{"compound": "6H-Ba3LuIr2O9", "method": "DFT (r2SCAN)", "log moment slope with log volume": 1.19, "hydrostatic bulk modulus [GPa]": 137}
{"compound": "FeCoGa2", "space_group": "I4/mmm, No. 139", "method": "DFT (r2SCAN)", "log moment slope with log volume": 2.23, "hydrostatic bulk modulus [GPa]": 152}
{"compound": "NbVFe", "space_group": "Imma, No. 74", "method": "DFT (r2SCAN)", "log moment slope with log volume": 3.57, "hydrostatic bulk modulus [GPa]": 173}
{"compound": "Sc6CuSn2", "space_group": "P-62m", "method": "DFT (r2SCAN)", "log moment slope with log volume": -1.16, "hydrostatic bulk modulus [GPa]": 68.4}
{"compound": "HfFe4Ga", "space_group": "F-43m", "method": "DFT (r2SCAN)", "log moment slope with log volume": 1.86, "hydrostatic bulk modulus [GPa]": 106}
{"compound": "Sc2CoAuC", "space_group": "P4/mmm, No. 123", "method": "DFT (r2SCAN)", "log moment slope with log volume": 2.98, "hydrostatic bulk modulus [GPa]": 133}
{"compound": "TiCu4Sn", "space_group": "F-43m, No. 216", "method": "DFT (r2SCAN)", "log moment slope with log volume": 0.22, "hydrostatic bulk modulus [GPa]": 131}
{"compound": "ZrMn3Rh4", "space_group": "Im-3m, No. 229", "method": "DFT (r2SCAN)", "log moment slope with log volume": 0.36, "hydrostatic bulk modulus [GPa]": 178}
{"compound": "CrMn3P4", "space_group": "Pm, No. 6", "method": "DFT (r2SCAN)", "log moment slope with log volume": 1.73}
{"compound": "Ti2Pt2InAl", "space_group": "P-6m2, No. 187", "method": "DFT (r2SCAN)", "log moment slope with log volume": 3.20, "hydrostatic bulk modulus [GPa]": 155}
{"compound": "La3Co2Ge4", "space_group": "C2/m, No. 12", "method": "DFT (r2SCAN)", "log moment slope with log volume": 2.49, "hydrostatic bulk modulus [GPa]": 73.6}
{"compound": "CaCoIrP2", "space_group": "I-4m2, No. 119", "method": "DFT (r2SCAN)", "log moment slope with log volume": 1.85, "hydrostatic bulk modulus [GPa]": 113}
{"compound": "Ba3SnN", "space_group": "P63/mmc", "method": "r²SCAN+rVV10", "log moment slope with log volume": 1.28, "hydrostatic bulk modulus [GPa]": 25.2}